Crystal & Symmetry & Functional & Result \\
\hline
TlPdInF6 & C2 & DFT (r2SCAN) & volume of the conventional unit cell (18 atoms) 339.8 Å³ \\
Cu₂LiIO₆ & C2/m, no. 12 & DFT (r2SCAN) & volume of the conventional unit cell (20 atoms) 258.4 Å³ \\
NbKO₃ & P4mm, no. 99 & DFT (r2SCAN) & volume of the conventional unit cell (5 atoms) 64.90 Å³ \\
KSc3In2Se6 & Cmcm & DFT (r2SCAN) & volume of the conventional unit cell (Z = 4) 1232 Å³ \\
PtRu₂Sc₃ & Cmmm, no. 65 & DFT (r2SCAN) & volume of the conventional unit cell (12 atoms) 199.5 Å³; volume per atom 16.62 Å³ \\
Na₃Si₁₇ & Fd3̄m, no. 227 & B3LYP & volume of the conventional unit cell 3301 Å³; number of atoms in the cell 160; volume per atom 20.63 Å³ \\
CrTi₂Si₆ & C222, no. 21 & DFT (r2SCAN) & volume of the conventional unit cell (Z = 2) 237.1 Å³ \\
HfSSe & P3m1 & PBE+D3(BJ) & volume of the conventional unit cell (3 atoms) 68.58 Å³ \\
Al₃Ga₄As₃Sb₄ & R3m, no. 160 & DFT (PBEsol) & volume of the conventional unit cell (hexagonal axes) 1101 Å³; number of formula units Z 3; volume per atom 26.21 Å³ \\
Mo₂W₂S₇Se & P3m1, no. 156 & SevenNet-l3i5+D3(BJ) (machine-learned potential) & volume of the conventional unit cell 212.6 Å³; number of formula units Z 1; volume per atom 17.71 Å³ \\
CsLi₂ICl₂ & I4̄2m, no. 121 & rMS-RPBEl & volume of the conventional unit cell (24 atoms) 789.1 Å³ \\
ice VIII (H₂O) & I4₁/amd, no. 141 & CHGNet 0.3.0+D3(BJ) (machine-learned potential) & volume of the conventional unit cell 150.5 Å³; number of formula units Z 8; volume per atom 6.273 Å³ \\